* HfAgGa2 (space group P4/mmm): rSCAN cell volume V 68.57 Å³, number of formula units Z 1, volume per atom 17.14 Å³
* Sc2Hf7N10 (space group P-1): r²SCAN cell volume V (Z = 1) 227.8 Å³
* LaTe2 (space group Pma2): r2SCAN+rVV10 cell volume V 384.5 Å³, number of atoms in the cell 12
* Sr2TiSi2O8 (space group P4bm): HSE06 cell volume V 357.5 Å³, number of atoms in the cell 26, volume per atom 13.75 Å³
* MgTi2O4 (space group Cmcm): revPBE cell volume V (28 atoms) 285.8 Å³
* Cs4KCuO2Se (space group P4/mmm): LAK cell volume V 319.8 Å³, number of atoms in the cell 9, volume per atom 35.53 Å³
* RbAuS2 (space group Cmcm): TPSS cell volume V (16 atoms) 577.1 Å³
* GdCoSi3 (space group I4mm): PBEsol cell volume V (Z = 2) 153.6 Å³, volume per atom 15.36 Å³
* ScNbRh6 (space group Fm-3m): r²SCAN cell volume V (32 atoms) 466.6 Å³
* MoSiN2S (space group P3m1): r²SCAN cell volume V 64.85 Å³, number of formula units Z 1, volume per atom 12.97 Å³
* Na8Si7O18 (space group R-3m): r²SCAN cell volume V (hexagonal axes, 99 atoms) 1102 Å³
* VTiSn2C4 (space group P3m1): PET-OMat-S (machine-learned potential) cell volume V 115.8 Å³, number of atoms in the cell 8